Calculated properties

Compound	Symmetry	System	measured	Method	Result
monoclinic Na2Li2TiS2O2	#12	at 4 GPa	-	r²SCAN	onset of the high-absorption region (α ≥ 10/μm) 2.034 eV; reflectance R at λ = 589 nm 25.24 %; refractive index n (λ = 589 nm) 2.878; k (589 nm) 0.600; refractive index n (λ = 193 nm) 1.771; k (193 nm) 1.078
tetragonal Ca5Bi2O2	#123	(001) in-plane biaxial strain of +3.6%	-	evGW0@r2SCAN	onset of the high-absorption region (α ≥ 10/μm) 2.832 eV; reflectance R at λ = 589 nm 22.44 %; refractive index n (λ = 589 nm) 2.800; k (589 nm) 0.000; refractive index n (λ = 193 nm) 1.480; k (193 nm) 2.264
rhombohedral Co2CrGaO6	#146	(0001) in-plane biaxial strain of +0.8%	-	HSE06	onset of the high-absorption region (α ≥ 10/μm) 3.001 eV; reflectance R at λ = 589 nm 29.54 %; refractive index n (λ = 589 nm) 3.381; k (589 nm) 0.000; refractive index n (λ = 193 nm) 2.097; k (193 nm) 1.234
orthorhombic K3AgH4	#44	-	-	r²SCAN	onset of the high-absorption region (α ≥ 10/μm) 3.220 eV; reflectance R at λ = 589 nm 12.10 %; refractive index n (λ = 589 nm) 2.067; k (589 nm) 0.000; refractive index n (λ = 193 nm) 1.356; k (193 nm) 0.950
rhombohedral Cd2BiSbO6	#148	-	-	PBEsol	onset of the high-absorption region (α ≥ 10/μm) 2.596 eV; reflectance R at λ = 589 nm 21.50 %; refractive index n (λ = 589 nm) 2.729; k (589 nm) 0.000; refractive index n (λ = 193 nm) 1.801; k (193 nm) 1.240
Cs4BiAsO5	Cm	-	-	r²SCAN	onset of the high-absorption region (α ≥ 10/μm) 3.078 eV; reflectance R at λ = 589 nm 10.54 %; refractive index n (λ = 589 nm) 1.962; k (589 nm) 0.000; refractive index n (λ = 193 nm) 1.883; k (193 nm) 0.745
chalcopyrite AgAlSe2	I-42d	-	refractive index = 2.47 (chalcopyrite)	HSE03	onset of the high-absorption region (α ≥ 10/μm) 3.592 eV; reflectance R at λ = 589 nm 20.55 %; refractive index n (λ = 589 nm) 2.658; k (589 nm) 0.011; refractive index n (λ = 193 nm) 2.370; k (193 nm) 1.473
CS2	Cmce	at 0.5 GPa	-	HSE06+D3	onset of the high-absorption region (α ≥ 10/μm) 4.180 eV; reflectance R at λ = 589 nm 12.84 %; refractive index n (λ = 589 nm) 2.117; k (589 nm) 0.000; refractive index n (λ = 193 nm) 0.210; k (193 nm) 0.715
cubic RhPS	#198	-	-	PBEsol	onset of the high-absorption region (α ≥ 10/μm) 1.874 eV; reflectance R at λ = 589 nm 52.30 %; refractive index n (λ = 589 nm) 5.687; refractive index n (λ = 193 nm) 1.541; k (193 nm) 2.126
rhombohedral La2PbI2	#166	-	-	HLE17	onset of the high-absorption region (α ≥ 10/μm) 0.768 eV; reflectance R at λ = 589 nm 15.19 %; refractive index n (λ = 589 nm) 2.024; k (589 nm) 0.634; refractive index n (λ = 193 nm) 1.597; k (193 nm) 1.394
Sb2TeO6	Ccce	-	-	PBEsol	onset of the high-absorption region (α ≥ 10/μm) 1.654 eV; reflectance R at λ = 589 nm 22.43 %; refractive index n (λ = 589 nm) 2.673; k (589 nm) 0.540; refractive index n (λ = 193 nm) 2.121; k (193 nm) 1.550
cubic KVBr6	#216	-	-	HSEsol	onset of the high-absorption region (α ≥ 10/μm) 1.683 eV; reflectance R at λ = 589 nm 48.83 %; refractive index n (λ = 589 nm) 2.035; k (589 nm) 2.587; refractive index n (λ = 193 nm) 1.008; k (193 nm) 0.797
titanite-type CaGe2O5	#15	at 12 GPa	-	r²SCAN	onset of the high-absorption region (α ≥ 10/μm) 5.560 eV; reflectance R at λ = 589 nm 9.604 %; refractive index n (λ = 589 nm) 1.898; k (589 nm) 0.000; refractive index n (λ = 193 nm) 2.221; k (193 nm) 0.283
triclinic Zn3GeO4	#1	-	-	HSE06	onset of the high-absorption region (α ≥ 10/μm) 3.621 eV; reflectance R at λ = 589 nm 11.91 %; refractive index n (λ = 589 nm) 2.054; k (589 nm) 0.000; refractive index n (λ = 193 nm) 1.936; k (193 nm) 0.952
hexagonal NaBC	#194	-	-	TM	onset of the high-absorption region (α ≥ 10/μm) 1.434 eV; reflectance R at λ = 589 nm 29.86 %; refractive index n (λ = 589 nm) 2.998; k (589 nm) 1.056; refractive index n (λ = 193 nm) 1.729; k (193 nm) 1.381
tetragonal Ac2HfN2Se2	#139	-	-	r²SCAN	onset of the high-absorption region (α ≥ 10/μm) 2.923 eV; reflectance R at λ = 589 nm 24.84 %; refractive index n (λ = 589 nm) 2.971; k (589 nm) 0.204; refractive index n (λ = 193 nm) 2.658; k (193 nm) 2.023